Task: estimate the r²SCAN result for Ca$_3$MgPd$_3$ in Cmcm.
Answer: EFG V$_{zz}$ (Mg) 2.56 ×10²¹ V/m², η$_Q$(Mg) 0.68, magnitude of C$_Q$(Mg) 12.3 MHz and highest Mg NQR frequency 3.43 MHz

Task: estimate the r²SCAN result for Mg$_4$VRh$_5$ in P4/mmm.
Answer: EFG V$_{zz}$ (V) 0.88 ×10²¹ V/m², η$_Q$(V) 0.00, magnitude of C$_Q$(V) 1.11 MHz and highest V NQR frequency 0.237 MHz